- CH2ClF in P21: BSE on r2SCAN Cl K-edge XLD 0.83 Mb, BSE depth of the lowest-energy Cl K-edge XAS peak below the CBM 5.8 eV